{"compound": "OsTlOCl4", "space_group": "C2/m", "system": "+3% biaxial strain in the (100) plane", "method": "PBEsol", "N(E) within ~0.2 eV of EF [states/eV per atom]": 0.565}
{"compound": "BaYSb", "space_group": "#129", "system": "on the lattice of BaCaSb", "method": "WC", "remark": "doubtful: the average over energy may be far from the value at the Fermi level itself, and can even change the other way", "N(E) within ~0.2 eV of EF [states/eV per atom]": 1.590}
{"compound": "TiW2Re4", "space_group": "#107", "method": "SCAN+rVV10", "N(E) within ~0.2 eV of EF [states/eV per atom]": 0.719}
{"compound": "Ba2Cd4InSi3", "space_group": "#115", "system": "on the lattice of Ba2Ag4InSi3", "method": "HISS", "N(E) within ~0.2 eV of EF [states/eV per atom]": 0.236}
{"compound": "Zr2Ag3Ge", "space_group": "#25", "system": "on the lattice of Zr2Zn3Ge", "method": "PBEsol", "N(E) within ~0.2 eV of EF [states/eV per atom]": 0.591}
{"compound": "W4Nb3Mo", "space_group": "Cm", "system": "+0.75% biaxial strain in the (001) plane", "method": "rev-vdW-DF2", "N(E) within ~0.2 eV of EF [states/eV per atom]": 0.485}
{"compound": "Ru3Mo3Al2", "space_group": "R32", "method": "r²SCAN", "N(E) within ~0.2 eV of EF [states/eV per atom]": 0.738}
{"compound": "LaIrAl", "space_group": "#189", "method": "TM", "N(E) within ~0.2 eV of EF [states/eV per atom]": 0.737}